Within r2SCAN+rVV10, P-3m1 PdTe2(0001) on Cmcm YGe(111) is found to have an interface separation energy of 1.33 J/m², a shortest nearest-neighbor distance across the interface of 2.62 angstrom and a contact potential difference Φ(PdTe2) − Φ(YGe) of 1.13 eV.
Within r2SCAN+rVV10, a film of NaCl(100) [Fm-3m] on CaF2(111) [Fm-3m] is found to have an interface separation energy of 0.24 J/m², a shortest nearest-neighbor distance across the interface of 2.46 angstrom and a dipole potential step across the interface of 0.37 eV.